Computed values

Mg2TeS (P3m1), S vacancy defect (Vac_S) by HSE06 (remark: further charges may be stable) => transition level above valence band (+2/0) 1.21 eV, transition level below conduction band (+2/0) 1.19 eV
GaNi14Co (Amm2) by r²SCAN => field gradient Vzz (Co) -3.30 ×10²¹ V/m², field gradient's asymmetry (Co) 0.63, quadrupole coupling size (Co) 33.5 MHz, highest NQR line (Co) 6.88 MHz, field gradient Vzz (Ga) -0.46 ×10²¹ V/m², field gradient's asymmetry (Ga) 0.09
Al2LuLaO6 (P4/mmm) by PBEsol => mean electron effective mass 0.49 m_e
Ag5PdLa6 (Cmmm) by r²SCAN => nearest neighbours (La–Pd) 3.19 Å, nearest neighbours (La–Ag) 3.22 Å
Pu2Cl3F (C2/m) by r²SCAN+rVV10 => formation energy -2.62 eV/atom
Pt2Tl2O7 (Fd-3m), 300 K by r²SCAN => median free path (heat carriers) 91 nm, median speed (heat carriers) 2.7 km/s, median lifetime (heat carriers) 38 ps
MnTlBr2F (P4/mmm) by r²SCAN+U+rVV10 shifted to the HSE06 gap => refractive index at long wavelengths 2.11, electronic permittivity 4.46, refractive index at 589 nm 2.20, birefringence at long wavelengths 0.089, birefringence at 589 nm 0.095, Abbe number 18
Sn3CdAt8 (Pm) by HSE06 => calculated band gap 1.71 eV
AlZn2Pd (P63/mmc) by r²SCAN => states at the Fermi level per eV per atom of its element (Pd 4d) 0.090, states at the Fermi level per eV per atom of its element (Zn 3d) 0.008, states at the Fermi level per eV per atom of its element (Al 3p) 0.41
Bi4In3Ba (C2/m) by r²SCAN+rVV10 => mean Bader basin volume (Ba) 31.9 Å³, mean Bader basin volume (In) 27.6 Å³, mean Bader basin volume (Bi) 36.5 Å³
ScTl5S4 (C2/m) by HSE06 => calculated least direct gap 2.01 eV, calculated band gap with spin-orbit coupling 0.71 eV, calculated least direct gap with spin-orbit coupling 1.75 eV
VBAsO (P4/nmm) by HSE06 => largest spin moment on one atom 2.329 μB